Simulation summary

According to r2SCAN, Al₄As₂O₉ (space group Pbam, No. 55) has a low-frequency dielectric constant of 8.6.
According to LDA, PdAu₆Sn (space group I4/mmm, No. 139) has a D(E) averaged from about 0.2 eV below to about 0.2 eV above E_F of 0.263 states/eV per atom.
According to r2SCAN, Co₂Sn₃Te₃ (space group R3̄, No. 148) has a bulk-to-shear modulus ratio of 1.42, a speed of longitudinal sound waves of 4.55 km/s, a S-wave velocity V_S of 2.74 km/s, a mean sound velocity v_m of 3.03 km/s, a θ_D of 314 K and a minimum lattice thermal conductivity κ_min of 0.67 W/mK.
At the r2SCAN shifted to the HSE06 gap level, K3NdDy2O6 (space group C2/m) shows a long-wavelength limit of the optical refractive index n_∞ of 1.82, an optical permittivity ε_opt of 3.30, an optical constant n at 589 nm of 1.85, a static electronic birefringence of 0.080, a birefringence at a wavelength of 589 nm of 0.087 and a V_d of 40.